{"compound": "triclinic Na4 O4 Si1", "space_group": "P-1, no. 2", "system": "negative charge carriers (e⁻)", "method": "HSE06 with spin–orbit coupling", "absolute Seebeck coefficient S(T = 300 K) at doping level N = 1e+18 cm⁻³ [μV K⁻¹]": -398, "absolute Seebeck coefficient S(T = 300 K) at doping level N = 1e+19 cm⁻³ [μV K⁻¹]": -208, "absolute Seebeck coefficient S(T = 300 K) at doping level N = 1e+20 cm⁻³ [μV K⁻¹]": -65}
{"compound": "Heusler Ru2TiSn", "system": "negative charge carriers (e⁻)", "method": "r2SCAN with spin–orbit coupling", "remark": "The undoped crystal's own electrons and holes change the coefficient by 10 μV/K or more up to 10¹⁹ per cm³ at 300 K, up to 10²⁰ at 600 K and up to 10²¹ at 900 K, and the second set's often at heavier doping and lower temperature too. Those values, of which some even have their sign reversed, hang on the gap, and on giving electrons and holes the same relaxation time. HSE06 gives these bands a gap of 0.66 eV", "absolute Seebeck coefficient S(T = 300 K) at doping level N = 1e+18 cm⁻³ [μV K⁻¹]": 122, "absolute Seebeck coefficient S(T = 300 K) at doping level N = 1e+19 cm⁻³ [μV K⁻¹]": -232, "absolute Seebeck coefficient S(T = 300 K) at doping level N = 1e+20 cm⁻³ [μV K⁻¹]": -306, "absolute Seebeck coefficient S(T = 300 K) at doping level N = 1e+21 cm⁻³ [μV K⁻¹]": -138}
{"compound": "orthorhombic B2 In1 Nb1 O6", "space_group": "Pmn2_1, no. 31", "system": "valence-band holes", "method": "r2SCAN with spin–orbit coupling", "absolute Seebeck coefficient S(T = 300 K) at doping level N = 1e+18 cm⁻³ [μV K⁻¹]": 586, "absolute Seebeck coefficient S(T = 300 K) at doping level N = 1e+19 cm⁻³ [μV K⁻¹]": 389, "absolute Seebeck coefficient S(T = 300 K) at doping level N = 1e+20 cm⁻³ [μV K⁻¹]": 202, "absolute Seebeck coefficient S(T = 300 K) at doping level N = 1e+21 cm⁻³ [μV K⁻¹]": 69}
{"compound": "monoclinic Ge2 Sb2 Te5", "space_group": "Cm, no. 8", "system": "negative charge carriers (e⁻)", "method": "HSE06 with spin–orbit coupling", "absolute Seebeck coefficient S(T = 300 K) at doping level N = 1e+18 cm⁻³ [μV K⁻¹]": -25, "absolute Seebeck coefficient S(T = 300 K) at doping level N = 1e+19 cm⁻³ [μV K⁻¹]": -37, "absolute Seebeck coefficient S(T = 300 K) at doping level N = 1e+20 cm⁻³ [μV K⁻¹]": -60, "absolute Seebeck coefficient S(T = 300 K) at doping level N = 1e+21 cm⁻³ [μV K⁻¹]": -14}
{"compound": "Ba2Al2O5", "space_group": "Imma", "system": "electrons", "method": "r2SCAN with spin–orbit coupling", "absolute Seebeck coefficient S(T = 300 K) at doping level N = 1e+18 cm⁻³ [μV K⁻¹]": -400, "absolute Seebeck coefficient S(T = 300 K) at doping level N = 1e+19 cm⁻³ [μV K⁻¹]": -210, "absolute Seebeck coefficient S(T = 300 K) at doping level N = 1e+20 cm⁻³ [μV K⁻¹]": -68}
{"compound": "monoclinic O5 Sr1 Te1 Zn1", "space_group": "C2/c, no. 15", "system": "negative charge carriers (e⁻)", "method": "r2SCAN with spin–orbit coupling", "absolute Seebeck coefficient S(T = 300 K) at doping level N = 1e+18 cm⁻³ [μV K⁻¹]": -364, "absolute Seebeck coefficient S(T = 300 K) at doping level N = 1e+19 cm⁻³ [μV K⁻¹]": -178, "absolute Seebeck coefficient S(T = 300 K) at doping level N = 1e+20 cm⁻³ [μV K⁻¹]": -52}
{"compound": "BiTa3O9", "space_group": "P21/m", "system": "electrons", "method": "r2SCAN with spin–orbit coupling", "absolute Seebeck coefficient S(T = 300 K) at doping level N = 1e+18 cm⁻³ [μV K⁻¹]": -636, "absolute Seebeck coefficient S(T = 300 K) at doping level N = 1e+19 cm⁻³ [μV K⁻¹]": -439, "absolute Seebeck coefficient S(T = 300 K) at doping level N = 1e+20 cm⁻³ [μV K⁻¹]": -254, "absolute Seebeck coefficient S(T = 300 K) at doping level N = 1e+21 cm⁻³ [μV K⁻¹]": -111}
{"compound": "orthorhombic Li1 O2 Tb1", "space_group": "Pnma, no. 62", "system": "valence-band holes", "method": "hybrid DFT (HSE06)", "absolute Seebeck coefficient S(T = 300 K) at doping level N = 1e+18 cm⁻³ [μV K⁻¹]": 802, "absolute Seebeck coefficient S(T = 300 K) at doping level N = 1e+19 cm⁻³ [μV K⁻¹]": 603, "absolute Seebeck coefficient S(T = 300 K) at doping level N = 1e+20 cm⁻³ [μV K⁻¹]": 405, "absolute Seebeck coefficient S(T = 300 K) at doping level N = 1e+21 cm⁻³ [μV K⁻¹]": 210}
{"compound": "Sb2O2(SO4)", "space_group": "P21212", "system": "holes", "method": "r2SCAN with spin–orbit coupling", "absolute Seebeck coefficient S(T = 300 K) at doping level N = 1e+18 cm⁻³ [μV K⁻¹]": 699, "absolute Seebeck coefficient S(T = 300 K) at doping level N = 1e+19 cm⁻³ [μV K⁻¹]": 501, "absolute Seebeck coefficient S(T = 300 K) at doping level N = 1e+20 cm⁻³ [μV K⁻¹]": 305, "absolute Seebeck coefficient S(T = 300 K) at doping level N = 1e+21 cm⁻³ [μV K⁻¹]": 121}
{"compound": "cubic K2PtBr6", "space_group": "Fm-3m, no. 225", "system": "valence-band holes", "method": "HSE06 with spin–orbit coupling", "absolute Seebeck coefficient S(T = 300 K) at doping level N = 1e+18 cm⁻³ [μV K⁻¹]": 635, "absolute Seebeck coefficient S(T = 300 K) at doping level N = 1e+19 cm⁻³ [μV K⁻¹]": 438, "absolute Seebeck coefficient S(T = 300 K) at doping level N = 1e+20 cm⁻³ [μV K⁻¹]": 255}
{"compound": "Rb3Au7", "space_group": "Cmmm", "system": "electrons", "method": "r2SCAN with spin–orbit coupling", "remark": "The undoped crystal's own electrons and holes change the coefficient by 10 μV/K or more up to 10²¹ per cm³ at 300 K, up to 10²¹ at 600 K and up to 10²¹ at 900 K, and the second set's often at heavier doping and lower temperature too. Those values hang on the overlap, and on giving electrons and holes the same relaxation time. r2SCAN can close a real gap. HSE06 gives these bands no gap", "absolute Seebeck coefficient S(T = 300 K) at doping level N = 1e+18 cm⁻³ [μV K⁻¹]": -2, "absolute Seebeck coefficient S(T = 300 K) at doping level N = 1e+19 cm⁻³ [μV K⁻¹]": -2, "absolute Seebeck coefficient S(T = 300 K) at doping level N = 1e+20 cm⁻³ [μV K⁻¹]": -2, "absolute Seebeck coefficient S(T = 300 K) at doping level N = 1e+21 cm⁻³ [μV K⁻¹]": 0}
{"compound": "orthorhombic Au5 Cs7 O2", "space_group": "Immm, no. 71", "system": "valence-band holes", "method": "HSE06 with spin–orbit coupling", "absolute Seebeck coefficient S(T = 300 K) at doping level N = 1e+18 cm⁻³ [μV K⁻¹]": 628, "absolute Seebeck coefficient S(T = 300 K) at doping level N = 1e+19 cm⁻³ [μV K⁻¹]": 430, "absolute Seebeck coefficient S(T = 300 K) at doping level N = 1e+20 cm⁻³ [μV K⁻¹]": 232, "absolute Seebeck coefficient S(T = 300 K) at doping level N = 1e+21 cm⁻³ [μV K⁻¹]": 35}
{"compound": "monoclinic Ag3 O4 V1", "space_group": "C2/c, no. 15", "system": "negative charge carriers (e⁻)", "method": "HSE06 with spin–orbit coupling", "absolute Seebeck coefficient S(T = 300 K) at doping level N = 1e+18 cm⁻³ [μV K⁻¹]": -590, "absolute Seebeck coefficient S(T = 300 K) at doping level N = 1e+19 cm⁻³ [μV K⁻¹]": -392, "absolute Seebeck coefficient S(T = 300 K) at doping level N = 1e+20 cm⁻³ [μV K⁻¹]": -197, "absolute Seebeck coefficient S(T = 300 K) at doping level N = 1e+21 cm⁻³ [μV K⁻¹]": -45}
{"compound": "Mg2TiRh5B2", "space_group": "P4/mbm", "system": "holes", "method": "HSE06 with spin–orbit coupling", "absolute Seebeck coefficient S(T = 300 K) at doping level N = 1e+18 cm⁻³ [μV K⁻¹]": -2, "absolute Seebeck coefficient S(T = 300 K) at doping level N = 1e+19 cm⁻³ [μV K⁻¹]": -2, "absolute Seebeck coefficient S(T = 300 K) at doping level N = 1e+20 cm⁻³ [μV K⁻¹]": -3, "absolute Seebeck coefficient S(T = 300 K) at doping level N = 1e+21 cm⁻³ [μV K⁻¹]": -2}
{"compound": "Ag3Ga(PO4)2", "space_group": "C2/m", "system": "holes", "method": "HSE06 with spin–orbit coupling", "absolute Seebeck coefficient S(T = 300 K) at doping level N = 1e+18 cm⁻³ [μV K⁻¹]": 741, "absolute Seebeck coefficient S(T = 300 K) at doping level N = 1e+19 cm⁻³ [μV K⁻¹]": 543, "absolute Seebeck coefficient S(T = 300 K) at doping level N = 1e+20 cm⁻³ [μV K⁻¹]": 346, "absolute Seebeck coefficient S(T = 300 K) at doping level N = 1e+21 cm⁻³ [μV K⁻¹]": 154}
{"compound": "tetragonal double perovskite Ba2YTaO6", "system": "negative charge carriers (e⁻)", "method": "HSE06 with spin–orbit coupling", "absolute Seebeck coefficient S(T = 300 K) at doping level N = 1e+18 cm⁻³ [μV K⁻¹]": -540, "absolute Seebeck coefficient S(T = 300 K) at doping level N = 1e+19 cm⁻³ [μV K⁻¹]": -347, "absolute Seebeck coefficient S(T = 300 K) at doping level N = 1e+20 cm⁻³ [μV K⁻¹]": -181, "absolute Seebeck coefficient S(T = 300 K) at doping level N = 1e+21 cm⁻³ [μV K⁻¹]": -71}